crystal  symmetry  functional  result
tetragonal V₃Mn₂Al  P4mm  DFT (r2SCAN)  V 3d partial density of states at the Fermi level per eV per V atom 0.81; Mn 3d partial density of states at the Fermi level per eV per Mn atom 0.44; Al 3p partial density of states at the Fermi level per eV per Al atom 0.15
orthorhombic Ca₂CuSi₃  Fmmm  DFT (r2SCAN)  Ca 3d partial density of states at the Fermi level per eV per Ca atom 0.14; Cu 3d partial density of states at the Fermi level per eV per Cu atom 0.030; Si 3p partial density of states at the Fermi level per eV per Si atom 0.13
orthorhombic ScMg₂Zn  Cmcm  DFT (r2SCAN)  Sc 3d partial density of states at the Fermi level per eV per Sc atom 1.37; Zn 3d partial density of states at the Fermi level per eV per Zn atom 0.010
monoclinic CaNiPaS₄  P2₁/m  DFT (r2SCAN)  Ca 3d partial density of states at the Fermi level per eV per Ca atom 0.017; Ni 3d partial density of states at the Fermi level per eV per Ni atom 0.48; Pa 6d partial density of states at the Fermi level per eV per Pa atom 0.050; Pa 5f partial density of states at the Fermi level per eV per Pa atom 0.48; S 3p partial density of states at the Fermi level per eV per S atom 0.12
tetragonal Pd₅CuAl₄  P4/mmm  DFT (r2SCAN)  Pd 4d partial density of states at the Fermi level per eV per Pd atom 0.22; Cu 3d partial density of states at the Fermi level per eV per Cu atom 0.10; Al 3p partial density of states at the Fermi level per eV per Al atom 0.31
orthorhombic RaNiH₄  Cmcm  DFT (r2SCAN)  Ra 6d partial density of states at the Fermi level per eV per Ra atom 0.034; Ni 3d partial density of states at the Fermi level per eV per Ni atom 0.091; H 1s partial density of states at the Fermi level per eV per H atom 0.014
La3Pt4Ga4  Immm  DFT (r2SCAN)  La 5d partial density of states at the Fermi level per eV per La atom 0.70; La 4f partial density of states at the Fermi level per eV per La atom 0.082; Pt 5d partial density of states at the Fermi level per eV per Pt atom 0.15; Ga 4s partial density of states at the Fermi level per eV per Ga atom 0.037; Ga 4p partial density of states at the Fermi level per eV per Ga atom 0.36
Ca4CuZn3  Pmm2  DFT (r2SCAN)  Ca 3d partial density of states at the Fermi level per eV per Ca atom 0.65; Cu 3d partial density of states at the Fermi level per eV per Cu atom 0.056; Zn 3d partial density of states at the Fermi level per eV per Zn atom 0.006